Calculated properties

PET-OMAD-S (machine-learned potential) gives C1 Si5 (space group I-4m2) a unit cell volume of 196.1 Å³ and a number of formula units Z of 2.
r²SCAN+U+rVV10 gives molybdenum trifluoride (space group Pm-3m) a unit cell volume (Z = 1) of 68.96 Å³.
DFT (r2SCAN) predicts that As2 Ga3 P1 (space group Cmc2_1) has a unit cell volume of 524.7 Å³ and a number of formula units Z of 4.
DFT (r2SCAN) predicts that Au1 Cu6 Rh1 (space group Cmcm) has a unit cell volume (32 atoms) of 401.9 Å³.
PET-OMAD-S (machine-learned potential) predicts that Cu2CaGeTe4 (space group I-42m) has a unit cell volume (Z = 2) of 472.8 Å³.
DFT (r2SCAN) predicts that Ir1 Mo1 (space group Cmmm) has a unit cell volume (8 atoms) of 119.4 Å³ and a volume per atom of 14.92 Å³.
rev-vdW-DF2 gives 2H-WSSe (space group P63mc) a unit cell volume of 116.5 Å³, a number of formula units Z of 2 and a volume per atom of 19.42 Å³.
DFT-LDA predicts that copper(II) chloride (space group Pnnm) (remark: doubtful) has a unit cell volume of 117.3 Å³ and a number of formula units Z of 2.
MS-PBEl gives AlInCr2O8 (space group P-3m1) a unit cell volume of 185.3 Å³, a number of formula units Z of 1 and a volume per atom of 15.44 Å³.
r²SCAN+D3(BJ) predicts that B1 Ga4 P5 (space group R3m) has a unit cell volume (hexagonal axes) of 549.3 Å³ and a number of atoms in the cell of 30.
PBE+U predicts that B1 Fe9 Ga4 Gd1 (space group I4/mcm) has a unit cell volume (Z = 4) of 813.0 Å³.
r²SCAN+D4 gives Ag15 Br17 I1 Li3 (space group P31m) a unit cell volume of 1019 Å³, a number of formula units Z of 1 and a volume per atom of 28.31 Å³.
vdW-DF-C09 predicts that KAuSe (space group Cmcm) (remark: doubtful: it relaxed to a cell whose proportions differ from the given one's by over 8%) has a unit cell volume of 322.9 Å³ and a number of formula units Z of 4.
SevenNet-0 (machine-learned potential) predicts that Sc3InO (space group Pm-3m) has a unit cell volume (5 atoms) of 87.89 Å³ and a volume per atom of 17.58 Å³.
EAM (force field) predicts that Co1 Cu3 (space group I4/mmm) has a unit cell volume (8 atoms) of 93.14 Å³.
DFT (r2SCAN) predicts that Al4 Cr2 Zr1 (space group I4/mmm) has a unit cell volume (Z = 2) of 208.3 Å³ and a volume per atom of 14.88 Å³.
DFT (PBEsol) gives Al3 Fe8 (space group R-3m) a unit cell volume (hexagonal axes) of 745.8 Å³ and a number of formula units Z of 6.
r²SCAN+U gives Mn2 O6 Sc1 W1 (space group P1) a unit cell volume of 115.4 Å³ and a number of formula units Z of 1.
PET-OMat-S (machine-learned potential) predicts that Ni3Si (space group Pm-3m) has a unit cell volume (Z = 1) of 42.87 Å³.
DFT (PBEsol) gives Ca1 Nb2 O6 Pb1 (space group P4/mmm) a unit cell volume of 128.9 Å³ and a number of atoms in the cell of 10.
vdW-DF-C09 gives Mg1 O6 Sn5 (space group P4mm) a unit cell volume of 207.9 Å³ and a number of formula units Z of 1.
DFT (r2SCAN) gives B3 Cr5 (space group I4/mcm) a unit cell volume (Z = 4) of 288.3 Å³ and a volume per atom of 9.010 Å³.
DFT (PBEsol) gives Ge1 O4 Si1 (space group P321) a unit cell volume of 201.8 Å³ and a number of formula units Z of 2.
r²SCAN+SOC predicts that Hf1 Mo1 N4 Zr2 (space group P-6m2) has a unit cell volume of 91.04 Å³ and a number of formula units Z of 1.